{"formula": "fluorite-type uranium dinitride", "xc": "r2SCAN + SOC", "remark": "The undoped crystal's own electrons and holes change the coefficient by 10 μV/K or more up to 10¹⁸ per cm³ at 600 K and up to 10²⁰ at 900 K, and the second set's often at heavier doping and lower temperature too. Those values hang on the gap, and on giving electrons and holes the same relaxation time. r2SCAN usually makes a gap too narrow. HSE06 gives these bands a gap of 1.35 eV", "undoped thermopower S at 600 K with relaxation time inversely proportional to the DOS [μV K⁻¹]": 37, "undoped thermopower S at 900 K with relaxation time inversely proportional to the DOS [μV K⁻¹]": 111}
{"formula": "LaRh3Si2", "sg": "#191", "xc": "r2SCAN + SOC", "remark": "The undoped crystal's own electrons and holes change the coefficient by 10 μV/K or more up to 10²¹ per cm³ at 300 K, up to 10²¹ at 600 K and up to 10²¹ at 900 K, and the second set's often at heavier doping and lower temperature too. Those values, of which some even have their sign reversed, hang on the overlap, and on giving electrons and holes the same relaxation time", "undoped thermopower S at 300 K with relaxation time inversely proportional to the DOS [μV K⁻¹]": -10, "undoped thermopower S at 600 K with relaxation time inversely proportional to the DOS [μV K⁻¹]": -17, "undoped thermopower S at 900 K with relaxation time inversely proportional to the DOS [μV K⁻¹]": -21}
{"formula": "AgCdInS3", "sg": "#8", "xc": "r2SCAN + SOC", "remark": "The undoped crystal's own electrons and holes change the coefficient by 10 μV/K or more up to 10¹⁸ per cm³ at 600 K and up to 10¹⁹ at 900 K, and the second set's often at heavier doping and lower temperature too. Those values, of which some even have their sign reversed, hang on the gap, and on giving electrons and holes the same relaxation time. r2SCAN usually makes a gap too narrow. HSE06 gives these bands a gap of 1.25 eV", "undoped thermopower S at 600 K with relaxation time inversely proportional to the DOS [μV K⁻¹]": -472, "undoped thermopower S at 900 K with relaxation time inversely proportional to the DOS [μV K⁻¹]": -311}
{"formula": "SrCaZnBi2", "sg": "#36", "xc": "r2SCAN + SOC", "remark": "The undoped crystal's own electrons and holes change the coefficient by 10 μV/K or more up to 10¹⁹ per cm³ at 300 K, up to 10²⁰ at 600 K and up to 10²⁰ at 900 K, and the second set's often at heavier doping and lower temperature too. Those values, of which some even have their sign reversed, hang on the overlap, and on giving electrons and holes the same relaxation time. r2SCAN can close a real gap. HSE06 gives these bands no gap", "undoped thermopower S at 300 K with relaxation time inversely proportional to the DOS [μV K⁻¹]": -4, "undoped thermopower S at 600 K with relaxation time inversely proportional to the DOS [μV K⁻¹]": -5, "undoped thermopower S at 900 K with relaxation time inversely proportional to the DOS [μV K⁻¹]": -2}
{"formula": "Zn2TeSe", "sg": "P3m1", "xc": "HSE06 + SOC", "undoped thermopower S at 600 K with relaxation time inversely proportional to the DOS [μV K⁻¹]": -941, "undoped thermopower S at 900 K with relaxation time inversely proportional to the DOS [μV K⁻¹]": -658}
{"formula": "BiCuSCl2", "sg": "#63", "xc": "r2SCAN + SOC", "remark": "The undoped crystal's own electrons and holes change the coefficient by 10 μV/K or more up to 10¹⁹ per cm³ at 600 K and up to 10²⁰ at 900 K, and the second set's often at heavier doping and lower temperature too. Those values, of which some even have their sign reversed, hang on the gap, and on giving electrons and holes the same relaxation time. r2SCAN usually makes a gap too narrow. HSE06 gives these bands a gap of 1.26 eV", "undoped thermopower S at 300 K with relaxation time inversely proportional to the DOS [μV K⁻¹]": -684, "undoped thermopower S at 600 K with relaxation time inversely proportional to the DOS [μV K⁻¹]": -379, "undoped thermopower S at 900 K with relaxation time inversely proportional to the DOS [μV K⁻¹]": -266}
{"formula": "Sr4Sn4O11", "sg": "#1", "xc": "r2SCAN + SOC", "undoped thermopower S at 900 K with relaxation time inversely proportional to the DOS [μV K⁻¹]": 285}
{"formula": "thallium(III) phosphate", "sg": "#63", "xc": "r2SCAN + SOC", "undoped thermopower S at 900 K with relaxation time inversely proportional to the DOS [μV K⁻¹]": -820}
{"formula": "LaY3S6", "sg": "#11", "xc": "r2SCAN + SOC", "undoped thermopower S at 900 K with relaxation time inversely proportional to the DOS [μV K⁻¹]": -144}
{"formula": "Sr3In2P4", "sg": "#58", "xc": "HSE06 + SOC", "undoped thermopower S at 900 K with relaxation time inversely proportional to the DOS [μV K⁻¹]": -661}
{"formula": "ZrSeS", "sg": "#156", "xc": "HSE06 + SOC", "undoped thermopower S at 600 K with relaxation time inversely proportional to the DOS [μV K⁻¹]": 694, "undoped thermopower S at 900 K with relaxation time inversely proportional to the DOS [μV K⁻¹]": 424}
{"formula": "CaBi2PdO6", "sg": "R3", "xc": "r2SCAN + SOC", "remark": "The undoped crystal's own electrons and holes change the coefficient by 10 μV/K or more up to 10¹⁸ per cm³ at 900 K, and the second set's often at heavier doping and lower temperature too. Those values hang on the gap, and on giving electrons and holes the same relaxation time. r2SCAN usually makes a gap too narrow. HSE06 gives these bands a gap of 2.23 eV", "undoped thermopower S at 600 K with relaxation time inversely proportional to the DOS [μV K⁻¹]": -558, "undoped thermopower S at 900 K with relaxation time inversely proportional to the DOS [μV K⁻¹]": -485}
{"formula": "Sr2MgSbAs", "sg": "#36", "xc": "r2SCAN + SOC", "undoped thermopower S at 600 K with relaxation time inversely proportional to the DOS [μV K⁻¹]": -635, "undoped thermopower S at 900 K with relaxation time inversely proportional to the DOS [μV K⁻¹]": -446}
{"formula": "SrCdGe", "sg": "#62", "xc": "HSE06 + SOC", "undoped thermopower S at 300 K with relaxation time inversely proportional to the DOS [μV K⁻¹]": 27, "undoped thermopower S at 600 K with relaxation time inversely proportional to the DOS [μV K⁻¹]": 21, "undoped thermopower S at 900 K with relaxation time inversely proportional to the DOS [μV K⁻¹]": 21}
{"formula": "Ag2Te2O7", "sg": "Imma", "xc": "r2SCAN + SOC", "remark": "The undoped crystal's own electrons and holes change the coefficient by 10 μV/K or more up to 10²¹ per cm³ at 300 K, up to 10²¹ at 600 K and up to 10²¹ at 900 K, and the second set's often at heavier doping and lower temperature too. Those values, of which some even have their sign reversed, hang on the overlap, and on giving electrons and holes the same relaxation time. r2SCAN can close a real gap. HSE06 gives these bands a gap of 0.65 eV; The holes are so heavy that they may hop rather than move in bands, which the calculation assumes", "undoped thermopower S at 300 K with relaxation time inversely proportional to the DOS [μV K⁻¹]": -124, "undoped thermopower S at 600 K with relaxation time inversely proportional to the DOS [μV K⁻¹]": -107, "undoped thermopower S at 900 K with relaxation time inversely proportional to the DOS [μV K⁻¹]": -97}
{"formula": "CuAlTeS", "sg": "I212121", "xc": "HSE06 + SOC", "undoped thermopower S at 900 K with relaxation time inversely proportional to the DOS [μV K⁻¹]": -904}